Calculations on NiCoAs in F-43m, no. 216 with PBEsol+DMFT yield an electronic specific heat coefficient C_el/T of 8.181 mJ/(mol K²).
With r²SCAN, we obtain for MoDyO4F in P2_1/c, no. 14 a phonon contribution to the entropy (T = 50 K) of 12.6 J/(mol K), a phonon contribution to the entropy (T = 100 K) of 43.4 J/(mol K), a phonon contribution to the entropy (T = 200 K) of 104.3 J/(mol K), a phonon contribution to the entropy (T = 298 K) of 153.3 J/(mol K), a phonon contribution to the entropy (T = 600 K) of 256.9 J/(mol K) and a phonon contribution to the entropy (T = 1000 K) of 341.6 J/(mol K).
Experimentally, unstrained Pd (Fm-3m) has a Sommerfeld coefficient of 9.57 mJ/(mol K²). With PBEsol+DMFT, we obtain for Pd in Fm-3m (-1.5% biaxial strain in the (111) plane) an electronic specific heat coefficient C_el/T of 6.294 mJ/(mol K²).
Calculations on Ga2PtLa8 in C2/m, no. 12 with r²SCAN yield a distance to the convex hull of 39 meV/atom, a cohesive energy of 4.38 eV per atom, an electronic DOS g(E_F) of 0.79 per eV per atom, a bare electronic specific heat coefficient γ of 20.4 mJ/(mol K²), a mass density of 7.10 g cm⁻³ and a DFT+SOC formation energy of -0.487 eV per atom.
With r²SCAN, we obtain for ZnCo5Hf4 in P4/mmm, no. 123 a distance to the convex hull of 17 meV/atom, a cohesive energy of 5.39 eV per atom, an electronic DOS g(E_F) of 0.48 per eV per atom, a bare electronic specific heat coefficient γ of 11.4 mJ/(mol K²), a mass density of 11.83 g cm⁻³ and a DFT+SOC formation energy of -0.339 eV per atom.
With PBEsol+DMFT, we obtain for V3Al in Pm-3n an electronic specific heat coefficient C_el/T of 31.336 mJ/(mol K²).
Calculations on UNa2Te3 in C2/m, no. 12 with r2SCAN+rVV10 yield a distance to the convex hull of 0.0 meV/atom, a cohesive energy of 3.76 eV per atom, an electronic DOS g(E_F) of 0.19 per eV per atom, a bare electronic specific heat coefficient γ of 2.70 mJ/(mol K²), a mass density of 5.80 g cm⁻³ and a DFT+SOC formation energy of -1.150 eV per atom.
With r²SCAN, we obtain for ordered ScGe0.5Si0.5 in P2_1/m, no. 11 a distance to the convex hull of 8 meV/atom, a cohesive energy of 5.02 eV per atom, an electronic DOS g(E_F) of 0.46 per eV per atom, a bare electronic specific heat coefficient γ of 2.18 mJ/(mol K²) and a mass density of 4.27 g cm⁻³.